Simulation summary

Formula; Symmetry; Functional; Mean interband ε2 from 800 to 2500 nm
Cu3 Pt1 Sb4 Sr2; No. 115; r2SCAN meta-GGA; 30
Te1 Ti2; No. 139; r2SCAN meta-GGA; 21
Nb1 Zn5; No. 65; r2SCAN meta-GGA; 19
Ga9 Hf1 Sc2; No. 123; r2SCAN meta-GGA; 33
Sb1 Se2 Y3; No. 71; r2SCAN+rVV10; 3.5
Si2 Y3; No. 127; r2SCAN meta-GGA; 22
Al1 Hf2 V1; No. 123; r2SCAN meta-GGA; 26
Au1 Ge1 Te1; No. 14; r2SCAN+rVV10; 31
Zr2Cu2GeSiP2; P-4m2; r2SCAN meta-GGA; 28
Ge6 Hf2 Nb1; No. 21; r2SCAN meta-GGA; 32
Ti4SnC2Te; P-6m2; r2SCAN meta-GGA; 35
Au1 Cu1 Pd2; No. 123; r2SCAN meta-GGA; 28
B1 Ni1 Ta1; No. 11; r2SCAN meta-GGA; 29
Au2 Pd2 Zr1; No. 12; r2SCAN meta-GGA; 24
Mg2 Pd1 Pt2 Sc2 Zn1; No. 115; r2SCAN meta-GGA; 36
Ga2 Ti6 Zn1; No. 12; r2SCAN meta-GGA; 35
B2 Ru5 Si1 Ti2; No. 127; r2SCAN meta-GGA; 20
C2 Nb3 Zn1; No. 194; r2SCAN meta-GGA; 37
Ag1 Au1 Hf2; No. 99; r2SCAN meta-GGA; 14
ZrCuSn2; P4/nmm; r2SCAN meta-GGA; 25
B2 Fe1 Ir5 Sc2; No. 127; r2SCAN meta-GGA; 19
Cr3Ni; Cmmm; r2SCAN meta-GGA; 29
Pd4GaBi; Pmna; r2SCAN meta-GGA; 48
Ga3 Ru4 Ti2; No. 164; r2SCAN meta-GGA; 19
C2 Ti1 V3 Zn2; No. 156; r2SCAN meta-GGA; 35
Ni2RhPtGe2; P4mm; r2SCAN meta-GGA; 25
O1 Sn3 Ti5; No. 193; r2SCAN meta-GGA; 29
B2 Mn1 V2; No. 127; r2SCAN meta-GGA; 46
Au1 Bi3 Zr5; No. 193; r2SCAN meta-GGA; 37
Al1 Pd2 Zr2; No. 127; r2SCAN meta-GGA; 37
As1 B1 Ba1 Rh3; No. 63; r2SCAN meta-GGA; 23
C2 Ge1 Nb4 Sn1; No. 187; r2SCAN meta-GGA; 42